Q: What does HSE06 hybrid DFT give for NaTaB2O6 [P-3]?
A: The unit cell volume (Z = 1) is 136.2 Å³ and the volume per atom is 13.62 Å³.

Q: What does r2SCAN meta-GGA give for Cu2VTa3 [Amm2]?
A: The volume of the conventional unit cell is 182.9 Å³, the number of formula units Z is 2 and the volume per atom is 15.24 Å³.

Q: What does BEEF-vdW give for SnMoTiS6 [R3]?
A: The unit cell volume (hexagonal axes) is 625.3 Å³ and the number of atoms in the cell is 27.

Q: What does HSE06 hybrid DFT give for SrBaO2 [I4_1/amd]?
A: The unit-cell volume is 306.4 Å³ and the number of formula units Z is 4.